Simulation summary

Calculations on the scandium vanadium nitride Sc5VN6 (space group C2/m) with r2SCAN meta-GGA yield a field gradient Vzz (V) of -3.47 ×10²¹ V/m², a field gradient's asymmetry (V) of 0.85, a quadrupole coupling size (V) of 4.36 MHz and a highest NQR line (V) of 0.862 MHz.
Calculations on Mg(BC4N4)2·2H2O (space group I-42d) with r2SCAN+rVV10 yield a field gradient Vzz (Mg) of -1.32 ×10²¹ V/m², a field gradient's asymmetry (Mg) of 0.00, a quadrupole coupling size (Mg) of 6.37 MHz, a highest NQR line (Mg) of 1.91 MHz, a field gradient Vzz (B) of 0.149 ×10²¹ V/m² and a field gradient's asymmetry (B) of 0.81.
Calculations on the rubidium chromium titanium sulfide Rb2CrTiS4 (space group Fddd) with r2SCAN+rVV10 yield a field gradient Vzz (S) of 3.47 ×10²¹ V/m², a field gradient's asymmetry (S) of 0.02, a quadrupole coupling size (S) of 5.83 MHz and a highest NQR line (S) of 2.92 MHz.
Calculations on C24H26CuO4 (space group P-1) with r2SCAN+rVV10 yield a field gradient Vzz (Cu) of 4.20 ×10²¹ V/m², a field gradient's asymmetry (Cu) of 0.64, a quadrupole coupling size (Cu) of 22.4 MHz and a highest NQR line (Cu) of 11.9 MHz.
Calculations on CsHS2O6F2 (space group C2/c) with r2SCAN meta-GGA yield a field gradient Vzz (F) of 24.1 ×10²¹ V/m² and a field gradient's asymmetry (F) of 0.01.
With r2SCAN meta-GGA, we obtain for intermetallic Sc2IrAu (space group P4/mmm) a field gradient Vzz (Sc) of -0.34 ×10²¹ V/m², a field gradient's asymmetry (Sc) of 0.06, a quadrupole coupling size (Sc) of 1.81 MHz and a highest NQR line (Sc) of 0.388 MHz.
Calculations on the lithium barium germanide LiBa2Ge3 (space group Fddd) with r2SCAN meta-GGA yield a field gradient Vzz (Li) of 0.26 ×10²¹ V/m², a field gradient's asymmetry (Li) of 0.06, a quadrupole coupling size (Li) of 0.254 MHz and a highest NQR line (Li) of 0.127 MHz.
Calculations on the barium gallium telluride BaGa4Te7 (space group Pmn2_1) with r2SCAN+rVV10 yield a field gradient Vzz (Ba) of -2.54 ×10²¹ V/m², a field gradient's asymmetry (Ba) of 0.48, a quadrupole coupling size (Ba) of 14.5 MHz and a highest NQR line (Ba) of 7.53 MHz.
Calculations on Zr5Ge3P (space group P6_3/mcm) with r2SCAN meta-GGA yield a field gradient Vzz (Ge) of 7.58 ×10²¹ V/m², a field gradient's asymmetry (Ge) of 0.79, a quadrupole coupling size (Ge) of 35.9 MHz, a highest NQR line (Ge) of 5.67 MHz, a field gradient Vzz (P) of 3.71 ×10²¹ V/m² and a field gradient's asymmetry (P) of 0.00.
Calculations on ZnNiFeF6 (space group P42nm) with r2SCAN+U yield a field gradient Vzz (Zn) of 2.47 ×10²¹ V/m², a field gradient's asymmetry (Zn) of 0.48, a quadrupole coupling size (Zn) of 7.28 MHz, a highest NQR line (Zn) of 2.10 MHz, a field gradient Vzz (Ni) of -2.16 ×10²¹ V/m² and a field gradient's asymmetry (Ni) of 0.06.
With r2SCAN meta-GGA, we obtain for the calcium indium gallium oxide CaInGaO4 (space group Cmcm) a field gradient Vzz (Ca) of 1.41 ×10²¹ V/m², a field gradient's asymmetry (Ca) of 0.57, a quadrupole coupling size (Ca) of 1.39 MHz, a highest NQR line (Ca) of 0.288 MHz, a field gradient Vzz (In) of 13.8 ×10²¹ V/m² and a field gradient's asymmetry (In) of 0.62.
Calculations on the strontium copper germanide SrCu2Ge (space group P6_3/mmc) with r2SCAN meta-GGA yield a field gradient Vzz (Sr) of -5.33 ×10²¹ V/m², a field gradient's asymmetry (Sr) of 0.00, a quadrupole coupling size (Sr) of 39.3 MHz, a highest NQR line (Sr) of 6.55 MHz, a field gradient Vzz (Cu) of 6.04 ×10²¹ V/m² and a field gradient's asymmetry (Cu) of 0.00.
With r2SCAN meta-GGA, we obtain for intermetallic Ce3PbSn6 (space group Cmmm) a field gradient Vzz (Pb) of 46.5 ×10²¹ V/m² and a field gradient's asymmetry (Pb) of 0.00.
Calculations on HfPd14Zn (space group P4/mmm) with r2SCAN meta-GGA yield a field gradient Vzz (Hf) of -3.84 ×10²¹ V/m², a field gradient's asymmetry (Hf) of 0.00, a quadrupole coupling size (Hf) of 313 MHz, a highest NQR line (Hf) of 67.1 MHz, a field gradient Vzz (Zn) of -0.26 ×10²¹ V/m² and a field gradient's asymmetry (Zn) of 0.00.
Calculations on Mg6CuIn3 (space group P21/m) with r2SCAN meta-GGA yield a field gradient Vzz (Cu) of 1.09 ×10²¹ V/m², a field gradient's asymmetry (Cu) of 0.96, a quadrupole coupling size (Cu) of 5.80 MHz and a highest NQR line (Cu) of 3.32 MHz.
Calculations on the barium aluminum molybdenum oxide Ba3Al2MoO8 (space group P-3m1) with r2SCAN+U yield a field gradient Vzz (Al) of -3.31 ×10²¹ V/m², a field gradient's asymmetry (Al) of 0.00, a quadrupole coupling size (Al) of 11.7 MHz, a highest NQR line (Al) of 3.52 MHz, a field gradient Vzz (Mo) of 15.3 ×10²¹ V/m² and a field gradient's asymmetry (Mo) of 0.08.
Calculations on the sodium nickel cobalt oxide NaNi2CoO6 (space group C2/m) with r2SCAN+U yield a field gradient Vzz (Na) of -0.84 ×10²¹ V/m², a field gradient's asymmetry (Na) of 0.08, a quadrupole coupling size (Na) of 2.12 MHz, a highest NQR line (Na) of 1.06 MHz, a field gradient Vzz (Ni) of -1.07 ×10²¹ V/m² and a field gradient's asymmetry (Ni) of 0.45.
Calculations on the niobium vanadium silicide NbVSi (space group Pnma) with r2SCAN meta-GGA yield a field gradient Vzz (Nb) of 1.91 ×10²¹ V/m², a field gradient's asymmetry (Nb) of 0.19, a quadrupole coupling size (Nb) of 14.8 MHz, a highest NQR line (Nb) of 2.46 MHz, a field gradient Vzz (V) of -2.86 ×10²¹ V/m² and a field gradient's asymmetry (V) of 0.13.
Calculations on the dysprosium aluminum oxide DyAlO3 (space group Pnma) with r2SCAN meta-GGA yield a field gradient Vzz (Al) of 0.36 ×10²¹ V/m², a field gradient's asymmetry (Al) of 0.48, a quadrupole coupling size (Al) of 1.27 MHz and a highest NQR line (Al) of 0.366 MHz.
Calculations on AlFeCa2PO3 (space group P4/nmm) with r2SCAN meta-GGA yield a field gradient Vzz (P) of 1.17 ×10²¹ V/m².
Calculations on CrPSe2S2 (space group C2/m) with r2SCAN+rVV10 yield a field gradient Vzz (Se) of 42.5 ×10²¹ V/m² and a field gradient's asymmetry (Se) of 0.51.
With r2SCAN+U+rVV10, we obtain for RbMnIBr2 (space group P21/m) a field gradient Vzz (Rb) of 2.47 ×10²¹ V/m², a field gradient's asymmetry (Rb) of 0.06, a quadrupole coupling size (Rb) of 7.98 MHz, a highest NQR line (Rb) of 3.99 MHz, a field gradient Vzz (Mn) of 5.80 ×10²¹ V/m² and a field gradient's asymmetry (Mn) of 0.70.
Calculations on intermetallic ZrRhIrIn (space group I-4m2) with r2SCAN meta-GGA yield a field gradient Vzz (In) of 0.76 ×10²¹ V/m², a field gradient's asymmetry (In) of 0.00, a quadrupole coupling size (In) of 14.2 MHz and a highest NQR line (In) of 2.37 MHz.
Calculations on the cesium cadmium gold sulfide CsCdAuS2 (space group Cmme) with r2SCAN+rVV10 yield a field gradient Vzz (S) of 4.30 ×10²¹ V/m², a field gradient's asymmetry (S) of 0.52, a quadrupole coupling size (S) of 7.22 MHz and a highest NQR line (S) of 3.77 MHz.